Simulation summary

Calculations on Cs3Rb3VI8 (space group R-3m) with r2SCAN+U+rVV10 yield an average Bader volume of Cs of 40.8 Å^3, an average Bader volume of Rb of 30.2 Å^3, an average Bader volume of V of 14.4 Å^3 and an average Bader volume of I of 56.8 Å^3. Calculations on orthorhombic Nb$_3$B$_4$(101) on cubic In$_2$O$_3$(110) with r2SCAN+rVV10 with HSE06 band edges (remark: this method failed a lab check: a barrier's change between two metals on one substrate) yield a Φ$_{Bn}$ of -0.239 eV and a Φ$_{Bp}$ of 2.84 eV. Calculations on Cr5Rh (space group Cmmm) with DFT-r2SCAN yield a Cr 3d projected DOS at the Fermi level (states/eV per Cr atom) of 0.45 and a Rh 4d projected DOS at the Fermi level (states/eV per Rh atom) of 0.75. With DFT (LDA), we obtain for Ag3Cu2NiBi2 (space group R3m) a calculated VBM–CBM gap of 0.00 eV. Calculations on rhombohedral PtSSe (space group R$\bar{3}$m) (applied [1$\bar{1}$00]–[0001] shear of +1.8%) with HSE06+D3(BJ) yield a calculated smallest direct gap of 1.263 eV, a strain energy of 0.354 meV atom⁻¹ and a shear stress τ of 0.310 GPa. With r2SCAN+rVV10, we obtain for electron self-trapping in hexagonal In$_2$P$_2$Sr (space group P6$_3$/mmc) (remark: no self-trapped carrier was found) a self-trapping energy E$_{ST}$ of 0.00 eV. Calculations on trigonal Cd$_2$Mg$_3$Te$_6$Zn (space group P3m1) with PET-OMat-S+D3(BJ) (machine-learned potential) yield a bulk modulus B of 40 GPa. Calculations on electrons in the conduction band of monoclinic As$_3$GeInZn (space group Cm) with r2SCAN with spin–orbit coupling (remark: The undoped crystal's own electrons and holes change the coefficient by 10 μV/K or more up to 10¹⁸ per cm³ at 300 K, up to 10¹⁹ at 600 K and up to 10²⁰ at 900 K, and the second set's often at heavier doping and lower temperature too. Those values hang on the gap, and on giving electrons and holes the same relaxation time. r2SCAN usually makes a gap too narrow. HSE06 gives these bands a gap of 0.25 eV) yield a 300 K Seebeck coefficient when doped to 1e+18 carriers per cubic centimeter of -106 μV/K, a 300 K Seebeck coefficient when doped to 1e+19 carriers per cubic centimeter of -127 μV/K and a 300 K Seebeck coefficient when doped to 1e+20 carriers per cubic centimeter of -59 μV/K.